According to mTASK, monoclinic wolframite-type CuWO4 (P2/c) (remark: not the ground state) has a total magnetic moment of 1.00 μB per formula unit.
According to r²SCAN+rVV10, Ag4Tl5Te4 (I4/m, #87) has a magnetic moment of 0.00 μB per formula unit.
At the r²SCAN level, Nb2Te4O13 (P-1, #2) shows a net magnetic moment of 0.00 μB per formula unit.
According to r²SCAN, Co4Fe4CN (P4/mmm, #123) (remark: another spin order may be lower) has a magnetic moment per formula unit of 16.84 μB.
At the r²SCAN level, InNb (P4/mmm, #123) shows a total magnetic moment of 0.00 μB per formula unit.
At the r²SCAN level, Al3ZnTi2 (Cmmm, #65) shows a total magnetic moment per formula unit of 0.00 μB.
According to GGA-PBEsol, CsVS2 (C2/c) has a total magnetic moment per formula unit of 0.37 μB.
According to r²SCAN+rVV10, Bi2ThO4S (R-3m) has a magnetic moment per formula unit of 0.00 μB.
At the optB86b-vdW level, BiYPoSe2 (P6_3mc, #186) shows a net magnetic moment of 0.00 μB per formula unit.
At the r²SCAN+U+rVV10 level, MnTlCs2Br6 (Fm-3m, #225) shows a net moment per formula unit of 0.00 μB.
At the GGA-PBEsol level, Pt2Ag6Mn (Immm, #71) (remark: another spin order may be lower) shows a net magnetic moment of 4.52 μB per formula unit.
At the WC level, TiP (I41md) shows a magnetic moment of 0.42 μB per formula unit.
At the r²SCAN level, Sr2Te7O16 (P1) shows a magnetic moment of 0.00 μB/formula unit.
At the HSE level, Pd3Mn13Ba8O40 (P2/m, #10) shows a net moment of 15.00 μB/formula unit.
At the r²SCAN level, Hf4ZrC4 (P-1) shows a total magnetic moment per formula unit of 0.00 μB.
According to r²SCAN, ScMo (Pm-3m) has a net magnetic moment of 0.00 μB per formula unit.